Within r2SCAN, Be2B2PN5 (C2) is found to have a net magnetization of 0.0 μ_B/atom.
Within r2SCAN, LaAg₂F₉ (#125) is found to have a net magnetization of 0.0 μ_B/atom.
Within r2SCAN, Na₂Li₃AuS₃ (#12) is found to have a net magnetization of 0.0 μ_B/atom.
RaPdO₂ (#63) was studied in r2SCAN, where its net magnetization equals 0.0 μ_B/atom.
Sn₃AsBr₃ (#160) was studied in r2SCAN+rVV10, where its net magnetization equals 0.0 μ_B/atom.
Within r2SCAN, LaMnCoSi₂ (#119) is found to have a net magnetization of 0.0 μ_B/atom.
BaMnO₃ (#186) (ferromagnetic) was studied in r2SCAN, where its net magnetization equals 0.6 μ_B/atom.
Within r2SCAN+rVV10, Na₂La₂SnSe₅ (#8) is found to have a net magnetization of 0.0 μ_B/atom.
Within r2SCAN, LiAuF₄ (#84) is found to have a net magnetization of 0.0 μ_B/atom.
Within r2SCAN+rVV10, CrB-type CaSi is found to have a net magnetization of 0.0 μ_B/atom.
Within r2SCANh, LiAlS₂ (#115) is found to have a net magnetization of 0.0 μ_B/atom.
Within r2SCAN+rVV10, AgSbS2 (P-1) is found to have a net magnetization of 0.0 μ_B/atom.
Within r2SCAN, Ba2CaPd2 (P4/mbm) is found to have a net magnetization of 0.0 μ_B/atom.
Pb₄As₃ (#166) was studied in r2SCAN+rVV10, where its net magnetization equals 0.0 μ_B/atom.
Within HSE06, ZnCN₂ (#160) is found to have a net magnetization of 0.0 μ_B/atom.
SrRuH₃ (#221) was studied in r2SCAN, where its net magnetization equals 0.2 μ_B/atom.